r2SCAN meta-GGA run on Ag2Sn [C2/m] finished: distance to the convex hull = 87 meV per atom, atomization energy per atom = 2.91 eV/atom, DOS at EF = 0.30 per eV per atom, unrenormalized Sommerfeld coefficient γ0 = 2.13 mJ/(mol K²), volumetric mass density = 9.32 g/cm³, formation enthalpy with spin-orbit coupling = 0.090 eV/atom
r2SCAN+rVV10 run on Ba2RhN [P4/mmm] finished: distance to the convex hull = 5 meV per atom, atomization energy per atom = 4.31 eV/atom, DOS at EF = 0.61 per eV per atom, unrenormalized Sommerfeld coefficient γ0 = 5.72 mJ/(mol K²), volumetric mass density = 5.37 g/cm³
r2SCAN meta-GGA run on Mg6ZnIn [P-6m2] finished: distance to the convex hull = 25 meV per atom, atomization energy per atom = 1.83 eV/atom, DOS at EF = 0.33 per eV per atom, unrenormalized Sommerfeld coefficient γ0 = 6.32 mJ/(mol K²), volumetric mass density = 3.23 g/cm³
r2SCAN meta-GGA run on MgPtSn [F-43m] finished: distance to the convex hull = 0.0 meV per atom, atomization energy per atom = 4.28 eV/atom, DOS at EF = 0.41 per eV per atom, unrenormalized Sommerfeld coefficient γ0 = 2.91 mJ/(mol K²), volumetric mass density = 8.99 g/cm³, formation enthalpy with spin-orbit coupling = -0.709 eV/atom
r2SCAN meta-GGA run on SrPd9Sb2 [I41/amd] finished: distance to the convex hull = 6 meV per atom, atomization energy per atom = 4.12 eV/atom, DOS at EF = 0.42 per eV per atom, unrenormalized Sommerfeld coefficient γ0 = 11.8 mJ/(mol K²), volumetric mass density = 9.92 g/cm³, formation enthalpy with spin-orbit coupling = -0.461 eV/atom
r2SCAN+rVV10 run on ordered Zr0.25Ti0.75Se2 [R-3m] finished: distance to the convex hull = 26 meV per atom, atomization energy per atom = 4.87 eV/atom, DOS at EF = 0.09 per eV per atom, unrenormalized Sommerfeld coefficient γ0 = 0.66 mJ/(mol K²), volumetric mass density = 5.07 g/cm³
r2SCAN meta-GGA run on BaMg2Cu2 [C2/m] finished: distance to the convex hull = 57 meV per atom, atomization energy per atom = 2.70 eV/atom, DOS at EF = 0.60 per eV per atom, unrenormalized Sommerfeld coefficient γ0 = 7.10 mJ/(mol K²), volumetric mass density = 4.21 g/cm³
r2SCAN meta-GGA run on Remeika phase Nd3Ir4Sn13 [Pm-3n] (remark: 4f levels left out) finished: distance to the convex hull = 0.0 meV per atom, DOS at EF = 0.34 per eV per atom, unrenormalized Sommerfeld coefficient γ0 = 16.2 mJ/(mol K²), volumetric mass density = 9.80 g/cm³, formation enthalpy with spin-orbit coupling = -0.520 eV/atom
r2SCAN meta-GGA run on TiRhSn [P63/mmc] finished: distance to the convex hull = 74 meV per atom, atomization energy per atom = 5.09 eV/atom, DOS at EF = 0.49 per eV per atom, unrenormalized Sommerfeld coefficient γ0 = 3.45 mJ/(mol K²), volumetric mass density = 8.88 g/cm³, formation enthalpy with spin-orbit coupling = -0.625 eV/atom
r2SCAN meta-GGA run on Co3Si2 [P-3m1] finished: distance to the convex hull = 103 meV per atom, atomization energy per atom = 4.98 eV/atom, DOS at EF = 0.34 per eV per atom, unrenormalized Sommerfeld coefficient γ0 = 4.00 mJ/(mol K²), volumetric mass density = 6.88 g/cm³
r2SCAN meta-GGA run on Fe2RuPt9 [P4/mmm] finished: distance to the convex hull = 29 meV per atom, atomization energy per atom = 5.75 eV/atom, DOS at EF = 0.78 per eV per atom, unrenormalized Sommerfeld coefficient γ0 = 22.1 mJ/(mol K²), volumetric mass density = 18.42 g/cm³, formation enthalpy with spin-orbit coupling = -0.174 eV/atom
r2SCAN meta-GGA run on Ca3Rh4Ge13 [Pm-3n] finished: distance to the convex hull = 89 meV per atom, atomization energy per atom = 4.35 eV/atom, DOS at EF = 0.38 per eV per atom, unrenormalized Sommerfeld coefficient γ0 = 17.8 mJ/(mol K²), volumetric mass density = 6.68 g/cm³
r2SCAN meta-GGA run on SrCa5Au6 [Cmmm] finished: distance to the convex hull = 49 meV per atom, atomization energy per atom = 3.53 eV/atom, DOS at EF = 0.68 per eV per atom, unrenormalized Sommerfeld coefficient γ0 = 19.2 mJ/(mol K²), volumetric mass density = 8.43 g/cm³, formation enthalpy with spin-orbit coupling = -0.801 eV/atom
r2SCAN+rVV10 run on La5SiTe4 [I4/m] finished: distance to the convex hull = 9 meV per atom, atomization energy per atom = 5.29 eV/atom, DOS at EF = 0.54 per eV per atom, unrenormalized Sommerfeld coefficient γ0 = 12.8 mJ/(mol K²), volumetric mass density = 6.17 g/cm³, formation enthalpy with spin-orbit coupling = -1.684 eV/atom
r2SCAN meta-GGA run on Li6U2ZrN6 [P-31m] finished: distance to the convex hull = 33 meV per atom, atomization energy per atom = 4.82 eV/atom, DOS at EF = 0.38 per eV per atom, unrenormalized Sommerfeld coefficient γ0 = 13.3 mJ/(mol K²), volumetric mass density = 6.87 g/cm³, formation enthalpy with spin-orbit coupling = -1.177 eV/atom
r2SCAN meta-GGA run on Sr3Ag2Zn2 [C2/m] finished: distance to the convex hull = 23 meV per atom, atomization energy per atom = 2.26 eV/atom, DOS at EF = 0.65 per eV per atom, unrenormalized Sommerfeld coefficient γ0 = 10.71 mJ/(mol K²), volumetric mass density = 4.94 g/cm³